| formula | space group | system | functional | remark | result |
|---|---|---|---|---|---|
| SrCa$_3$Hf$_4$O$_{12}$ | Pm, No. 6 | O vacancy, site 1b at 0.09 0.5 0.49 | r2SCAN with HSE06 band edges | further charges may be stable | E$_{ZPL}$ (hole capture, initial charge +1) 3.65 eV; reorganization energy for hole capture by the q = +1 defect 1.16 eV; ⟨ħω⟩ (h⁺ capture, initial q = +1) 52 meV; lower limit of the Huang-Rhys parameter for hole capture at q = +1 22.4; classical activation barrier to radiationless hole capture at a centre of charge +1 1.34 eV; E$_{em}$ (radiative h⁺ capture, initial charge +1) 2.49 eV |
| lanthanum orthoantimonate (LaSbO$_4$) | P2$_1$/c, No. 14 | F at the O position, site 4e at 0.09 0.12 0.33 | r2SCAN with HSE06 band edges | - | E$_{ZPL}$ (hole capture, initial charge -1) 3.18 eV; reorganization energy for hole capture by the q = -1 defect 1.41 eV; ⟨ħω⟩ (h⁺ capture, initial q = -1) 52 meV; lower limit of the Huang-Rhys parameter for hole capture at q = -1 27.4; classical activation barrier to radiationless hole capture at a centre of charge -1 0.55 eV; E$_{em}$ (radiative h⁺ capture, initial charge -1) 1.77 eV |
| scandium vanadate (ScVO$_4$) | Cmcm, No. 63 | O self-interstitial | r2SCAN with HSE06 band edges | - | E$_{ZPL}$ (hole capture, initial charge -2) 2.75 eV; reorganization energy for hole capture by the q = -2 defect 0.94 eV; ⟨ħω⟩ (h⁺ capture, initial q = -2) 64 meV; lower limit of the Huang-Rhys parameter for hole capture at q = -2 14.7; classical activation barrier to radiationless hole capture at a centre of charge -2 0.87 eV; E$_{em}$ (radiative h⁺ capture, initial charge -2) 1.81 eV |
| Cd$_5$SeS$_4$ | R3m, No. 160 | Se vacancy | r2SCAN+rVV10 with HSE06 band edges | further charges may be stable | E$_{ZPL}$ (hole capture, initial charge +1) 1.08 eV; reorganization energy for hole capture by the q = +1 defect 1.24 eV; ⟨ħω⟩ (h⁺ capture, initial q = +1) 9 meV; lower limit of the Huang-Rhys parameter for hole capture at q = +1 130.9; classical activation barrier to radiationless hole capture at a centre of charge +1 0.00 eV |